First-principles data

Within PBEsol, Ta2Ni5Pd5 (space group Pmmm) is found to have a volume per atom of 13 A^3/atom.
NiFeTa (space group Imma) was studied in r2SCAN, where its magnetic moment per atom equals 0.0 μB/atom.
Conduction electrons in wurtzite-stannite CdCu2SiS4 was studied in HSE06+SOC, where its peak τ-scaled power factor σS²/τ at 300 K equals 2.0 ×10¹⁰ W/(m K² s), its peak τ-scaled power factor σS²/τ at 600 K equals 5.4 ×10¹⁰ W/(m K² s) and its peak τ-scaled power factor σS²/τ at 900 K equals 11 ×10¹⁰ W/(m K² s).
ordered Ba0.5Sr0.5RhO3 (space group P3m1) was studied in mBEEF, where its ΔEf equals -1.9 eV per atom.
Conduction electrons in double perovskite barium calcium tungstate (space group Fm-3m) was studied in r2SCAN+SOC, where its Seebeck coefficient (1e+18 cm⁻³ doping, 300 K) equals -602 μV/K, its Seebeck coefficient (1e+19 cm⁻³ doping, 300 K) equals -405 μV/K, its Seebeck coefficient (1e+20 cm⁻³ doping, 300 K) equals -214 μV/K and its Seebeck coefficient (1e+21 cm⁻³ doping, 300 K) equals -73 μV/K.
MnTaTi (space group I4mm) was studied in r2SCAN, where its ΔEf equals -0.1 eV per atom.
tetragonal ZnSiAs2(110) on a tetragonal AlInP2(100) [zincblende (110)] substrate, fit 2 was studied in r2SCAN+rVV10, where its work of separation (WoS) equals 1.94 J/m^2, its min. cross-interface atomic distance equals 2.29 angstrom and its interface dipole Δ equals 0.07 eV.
Within r2SCAN+rVV10, Mg5O9H8 (space group P-3m1) is found to have a calculated band-gap energy of 4.7 eV.
In2GeTe (space group I-42d) was studied in r2SCAN+rVV10, where its bulk elastic modulus equals 45 GPa.
Within r2SCAN, ZnCu2O4 (space group I4_1/amd) is found to have a root-mean-square displacement of copper along the c axis at 298 K of 0.090 angstrom, a u_rms of Cu perpendicular to c at 298 K of 0.068 angstrom, a root-mean-square displacement of zinc along the c axis at 298 K of 0.090 angstrom, a u_rms of Zn perpendicular to c at 298 K of 0.086 angstrom, a root-mean-square displacement of oxygen along the c axis at 298 K of 0.106 angstrom and a u_rms of O perpendicular to c at 298 K of 0.077 angstrom.
MgSnAsP (space group I212121) was studied in r2SCAN+rVV10, where its K/G equals 2.22, its longitudinal sound velocity equals 4.89 km s⁻¹, its shear wave velocity equals 2.59 km s⁻¹, its average sound velocity equals 2.90 km s⁻¹, its Debye temperature equals 291 K and its theoretical minimum κL equals 0.64 W m-1 K-1.
Within r2SCAN, NiW3B3 (space group Cmcm) is found to have a modulus of elasticity in shear of 214 GPa, an elastic modulus (E) of 535 GPa, a Poisson's ratio σ of 0.25, a density of 14.8 g/cm3, a bulk modulus of elasticity of 352 GPa and an elastic anisotropy (universal index) of 0.14.
Within r2SCAN, SnZn5Sc6 (space group Cmmm) is found to have a N_3d(EF) of Sc in states/(eV·Sc atom) of 1.30, a N_3d(EF) of Zn in states/(eV·Zn atom) of 0.023, a N_5s(EF) of Sn in states/(eV·Sn atom) of 0.008 and a N_5p(EF) of Sn in states/(eV·Sn atom) of 0.13.
PuCe3Sr4N8 (space group R-3m) was studied in r2SCAN, where its formation energy relative to the convex hull equals 7 meV/atom, its cohesive energy Ec equals 5.17 eV per atom, its density equals 6.88 g/cm3 and its ΔEf with SOC equals -1.387 eV per atom.
Within r2SCAN, the sodium–vacancy complex (NaCu–VO) in cuprite (cuprous oxide) is found to have a complex binding energy (Na_Cu^{×} + V_O^{×} ⇌ (Na_Cu–V_O)^{×}, > 0 is attractive) of -0.37 eV.
A (010) slab of AgCaO2 (space group Cmme) (terminated by CaO over AgO) was studied in r2SCAN, where its work function Φ equals 3.3 eV.